DFT results

Task: estimate the r2SCAN+rVV10 result for Cm3AsSe2 [Immm].
Answer: E_hull 0.0 meV atom⁻¹, cohesive energy (E_coh) 5.35 eV per atom, density of states at the Fermi level 0.47 per eV per atom, bare electronic specific heat coefficient γ 1.35 ×10⁻⁴ k_B/K per atom, density ρ 10.7 g/cm^3 and total magnetic moment 0.00 μB per formula unit

Q: What does r2SCAN give for La6Rh3Te [P2_1/m]?
A: The E_hull is 18 meV atom⁻¹, the cohesive energy (E_coh) is 5.10 eV per atom, the density of states at the Fermi level is 0.68 per eV per atom, the bare electronic specific heat coefficient γ is 15.9 mJ/(mol K²), the density ρ is 6.87 g/cm^3 and the formation energy with SOC is -0.881 eV per atom.

Task: estimate the r2SCAN result for Ba2GaSi [Amm2].
Answer: E_hull 21 meV atom⁻¹, cohesive energy (E_coh) 3.39 eV per atom, density of states at the Fermi level 0.49 per eV per atom, bare electronic specific heat coefficient γ 4.60 mJ/(mol K²) and density ρ 4.59 g/cm^3

Q: What does r2SCAN give for Ba2(NO3)(OH)3 [P-62m]?
A: The entropy of lattice vibrations at 50 K is 41 J/(mol K), the entropy of lattice vibrations at 100 K is 103 J/(mol K), the entropy of lattice vibrations at 200 K is 204 J/(mol K), the entropy of lattice vibrations at 298 K is 278 J/(mol K), the entropy of lattice vibrations at 600 K is 437 J/(mol K) and the entropy of lattice vibrations at 1000 K is 568 J/(mol K).

Task: estimate the a learned potential, harmonic, at constant volume, without any electrons' part, on a structure that the potential relaxed and DFT didn't result for Na8GdGa6Ge5O24(CH4)(BH4) [P2].
Answer: lattice specific heat Cv at 298 K (harmonic phonons, ML potential) 929 J/(mol K)

Q: What does r2SCAN give for Hf4CuIn [P4/mmm]?
A: The E_hull is 3 meV atom⁻¹, the cohesive energy (E_coh) is 5.48 eV per atom, the density of states at the Fermi level is 0.63 per eV per atom, the bare electronic specific heat coefficient γ is 8.88 mJ/(mol K²), the density ρ is 12.15 g/cm^3 and the formation energy with SOC is -0.191 eV per atom.

Q: What does PBEsol+DMFT give for Fe4AlSi3 [P4/mmm] (-1.6% biaxial strain parallel to (100))?
A: The electronic specific heat coefficient Cel/T is 8.864 mJ/(mol K²).

Q: What does PBEsol+DMFT give for Ru4Cu [I4/m]?
A: The electronic specific heat coefficient Cel/T is 18.130 mJ/(mol K²).